[LAK] cubic tungstia: cell volume = 55.73 Å³, number of atoms in the cell = 4, volume per atom = 13.93 Å³
[GGA-PBEsol] tin zinc oxide (SnZnO2) (R3m): cell volume (hexagonal axes) = 345.9 Å³, number of formula units Z = 6, volume per atom = 14.41 Å³
[HSEsol] barium platinum oxide (Ba3PtO4) (C2/m): cell volume (32 atoms) = 572.8 Å³
[r2SCAN meta-GGA] discandium trisulfide (Fddd): cell volume (Z = 16) = 1709 Å³